When tetragonal FeNiPt2 in I4/mmm is calculated with r²SCAN, the Fe magnetic moment is 3.40 μ_B, the Ni magnetic moment is 0.93 μ_B and the Pt magnetic moment is 0.41 μ_B. When monoclinic CsBiO2 in C2/c (at T = 300 K) is calculated with r²SCAN, the median v_g (heat carriers, highest-κ direction) is 1.6 km s⁻¹ and the median lifetime of phonons carrying heat along the best-conducting direction is 8.9 ps. When orthorhombic NaAlTe2 in Fdd2 is calculated with r²SCAN+rVV10, the theoretical density is 4.02 g cm⁻³ and the cohesive energy per atom is 3.28 eV per atom. When monoclinic U2W3Si4 in P21/c is calculated with r²SCAN, the number of electrons in occupied 3p states per Si atom is 2.6 and the centroid of the occupied Si 3p PDOS (E_F = 0) is -3.84 eV. We ran r²SCAN on tetragonal Cu3PS4 in I-42m and found that its B/G is 2.37, its longitudinal sound velocity is 5.72 km s⁻¹, its transverse sound velocity is 2.98 km s⁻¹, its Debye velocity is 3.33 km s⁻¹, its θ_Debye is 384 K and its glass limit of κ_lat is 0.98 W/(m K). We ran r²SCAN on orthorhombic BaDy2O4 in Pnma and found that its heat of formation is -3.61 eV per atom. When tetragonal Y2NbRh5Ga2 in P4/mbm is calculated with r²SCAN, the D(E_F) is 0.37 per eV per atom. We ran r²SCAN+rVV10 with HSE06 band edges on Ga on Na's site in K6Na3GaSb4 in P63/mmc (remark: further charges may be stable) and found that its (2+/+) defect level above the top of the valence band is 0.55 eV, its (2+/+) defect level below the bottom of the conduction band is 0.83 eV, its (+/0) defect level above the top of the valence band is 0.63 eV and its (+/0) defect level below the bottom of the conduction band is 0.75 eV. When hexagonal WMoSe2S2 in P-6m2 is calculated with r²SCAN+rVV10, the zz component of the W electric-field-gradient tensor in its principal axis system is -15.1 ×10²¹ V/m², the W-site field-gradient asymmetry parameter is 0.00, the zz component of the Mo electric-field-gradient tensor in its principal axis system is -8.47 ×10²¹ V/m², the Mo-site field-gradient asymmetry parameter is 0.00, the Mo quadrupolar coupling magnitude is 4.50 MHz and the highest Mo NQR frequency is 1.35 MHz. When a defect pair of Ge replacing Ga and Ti replacing Ga in monoclinic Ga2O3 is calculated with r²SCAN, the lowest total energy found for defects 4.47 Å apart minus that of the nearest pair in the +2 charge state is -0.04 eV. When rhombohedral NaBiS2 in R-3m is calculated with PET-OMat-S (machine-learned potential), the heat of formation is -0.75 eV per atom. We ran r²SCAN+U on PbFe2(AsO4)2(OH)2 in C2/m and found that its spacing between the uppermost valence band and the next one of like spin is 0.09 eV. We ran PBEsol+DMFT at 600 K with a fixed double counting, paramagnetic on BaV8O16 in P-1 (double counting: fixed, bands: pbesol, kelvin: 600) and found that its paramagnetic DMFT band gap is 0.0 eV, its DMFT long-time local moment along one axis in the paramagnetic state, maximum over sites is 1.71 μ_B and its maximum root-mean-square z component of the instantaneous local moment in DMFT is 2.04 μ_B. When orthorhombic Ra(NH3)2(BH4)2 in Pnc2 is calculated with r²SCAN+rVV10, the volume is 10.0 Å³/atom. When monoclinic Cd3Tl2Sb3 in C2/m is calculated with r²SCAN+rVV10, the energy above the convex hull is 0.0 meV atom⁻¹, the cohesive energy per atom is 2.24 eV per atom, the theoretical density is 7.91 g cm⁻³ and the DFT+SOC formation energy is -0.077 eV per atom. When rhombohedral CdZnSeS in R3m is calculated with r²SCAN, the average longitudinal optical (LO) phonon energy is 32 meV. When rhombohedral PdTcF6 in R-3 is calculated with r²SCAN, the volume is 13.4 Å³/atom. When tetragonal GdCrO4 in I4122 is calculated with r²SCAN+U, the high-frequency edge of the phonon DOS is 930 1/cm, the mean phonon frequency is 365 1/cm, the T_D derived from the average phonon frequency is 700 K, the width of the largest phonon bandgap is 260 1/cm, the ZPE is 67.9 meV atom⁻¹ and the specific heat at constant volume at 298 K is 0.415 J/g·K. When C26H22N4O4 in P-1 is calculated with r²SCAN+rVV10, the volume is 9.4 Å³/atom. When orthorhombic Y7AsS5 in Cmcm is calculated with r²SCAN, the N_4d(E_F) of Y in states/(eV·Y atom) is 0.70, the N_4s(E_F) of As in states/(eV·As atom) is 0.008, the N_4p(E_F) of As in states/(eV·As atom) is 0.058 and the N_3p(E_F) of S in states/(eV·S atom) is 0.062. We ran HSE on orthorhombic Lu2TiO5 in Ama2 and found that its calculated E_g is 4.90 eV. We ran GGA-PBEsol on monoclinic Ca2HfTiSb4 in P21/m (2/2 superlattice) and found that its volume is 26.1 Å³/atom. When hole-type charge carriers in petedunnite (CaZnSi2O6) in C2/c is calculated with r²SCAN + SOC, the highest power factor normalised by the relaxation time at room temperature is 11 ×10¹⁰ W/(m K² s), the highest power factor normalised by the relaxation time at 600 K is 18 ×10¹⁰ W/(m K² s) and the highest power factor normalised by the relaxation time at 900 K is 20 ×10¹⁰ W/(m K² s). We ran r²SCAN+rVV10 with HSE06 band edges on orthorhombic Nb2C(011) on top of cubic ScF3(100) (remark: this method failed a lab check: a barrier's change between two metals on one substrate) and found that its Schottky barrier Φ_n is 1.87 eV and its Schottky barrier Φ_p is 6.92 eV. When monoclinic Ca8In2Sn in C2/m is calculated with r²SCAN, the second-order elastic constant C46 is -0.3 GPa. When monoclinic MgPtAu2O4 in P2/m is calculated with r²SCAN + SOC (remark: The undoped crystal's own electrons and holes change the coefficient by 10 μV/K or more up to 10¹⁹ per cm³ at 300 K, up to 10¹⁹ at 600 K and up to 10²⁰ at 900 K, and the second set's often at heavier doping and lower temperature too. Those values hang on the gap, and on giving electrons and holes the same relaxation time. r2SCAN usually makes a gap too narrow. HSE06 gives these bands a gap of 0.75 eV), the undoped electrical conductivity over relaxation time along the best-conducting direction at room temperature is 0.48 ×10¹⁸ per Ω m s, the undoped electrical conductivity over relaxation time along the best-conducting direction at 600 K is 3.5 ×10¹⁸ per Ω m s, the undoped electrical conductivity over relaxation time along the best-conducting direction at 900 K is 8.6 ×10¹⁸ per Ω m s, the undoped electrical conductivity normalised by relaxation time τ (second principal axis, 300 K) is 0.22 ×10¹⁸ per Ω m s, the undoped electrical conductivity normalised by relaxation time τ (second principal axis, 600 K) is 1.5 ×10¹⁸ per Ω m s and the undoped electrical conductivity normalised by relaxation time τ (second principal axis, 900 K) is 3.5 ×10¹⁸ per Ω m s. When the (100) surface of Cs2RbBiF6 in Fm-3m (ending in RbBiF4 over F and, on the other side, ending in F over 2 Cs) is calculated with r²SCAN, the half the trace of the mean surface stress tensor (tensile positive) is 0.5 N/m. In the lab, BeO (P63mc) shows a Debye temperature of 1200 K (calorimetric, from low-temperature specific heat). We ran HSE06+D3 on wurtzite BeO in P63mc and found that its θ_Debye is 1295 K. We ran r²SCAN on cubic MnTiF6 in Fm-3m (-1% axial strain in the [111] direction) (remark: without LO-TO splitting) and found that its highest-frequency Γ mode without LO–TO splitting is 641 1/cm. When trigonal MnSnTeO6 in P-31c is calculated with r²SCAN + SOC, the magnetocrystalline anisotropy constant is -0.15 MJ/m³ and the anisotropy energy E_ani is -0.11 meV per magnetic atom. When tetragonal BaSnTe2F in P4/nmm is calculated with r²SCAN+rVV10, the interband contribution to ε_2 at 0.5 eV is 2.3, the interband contribution to ε_2 at 0.75 eV is 3.9, the interband contribution to ε_2 at 1 eV is 11, the interband contribution to ε_2 at 1.25 eV is 7.9, the interband contribution to ε_2 at 1.5 eV is 10 and the interband contribution to ε_2 at 2 eV is 11. When Y replacing Zr in m-ZrO2 is calculated with PBE0 (remark: the host may rearrange around Y_Zr(+1)), the (+/0) defect level above the top of the valence band is 0.68 eV.